Crystal & Space group & Method & Remark & Result \\
\hline
Ni$_{3}$PO$_{7}$ & R3m, #160 & r2SCAN & not the ground state; doubtful & unit-cell volume (hexagonal axes, Z = 3) 344.9 Å³ \\
RbSc$_{2}$Cl$_{7}$ & Cmmm, #65 & r2SCAN & - & unit-cell volume 528.8 Å³; number of atoms in the cell 20 \\
BaMg & Fd-3m, #227 & HSE06 & - & unit-cell volume (16 atoms) 588.1 Å³ \\
Rb$_{2}$NbCl$_{6}$ & Fm-3m, #225 & PBEsol & - & unit-cell volume 980.0 Å³; number of formula units Z 4 \\
ordered MgS$_{0.5}$Se$_{0.5}$ & P3m1, #156 & PET-OMAD-S (machine-learned potential) & - & unit-cell volume (4 atoms) 97.10 Å³ \\
IrNi$_{3}$ & P4/mmm, #123 & r2SCAN & - & unit-cell volume 46.73 Å³; number of atoms in the cell 4 \\
YScO2S & P4mm & PBEsol & - & unit-cell volume (5 atoms) 83.04 Å³ \\
RbAgC2 & P42/mmc & LDA & - & unit-cell volume (8 atoms) 193.6 Å³ \\
Sn2TiGeS4Se4 & C2 & SCAN & - & unit-cell volume (Z = 2) 677.1 Å³; volume per atom 28.21 Å³ \\
orthorhombic Ni$_{4}$B$_{3}$ & - & LAK & - & unit-cell volume (28 atoms) 238.3 Å³ \\
Lu2Pd2In & P4/mbm & PBEsol & - & unit-cell volume 203.3 Å³; number of atoms in the cell 10 \\
Ta$_{2}$Te$_{3}$ & R-3m, #166 & r2SCAN & - & unit-cell volume (hexagonal axes, 15 atoms) 389.5 Å³ \\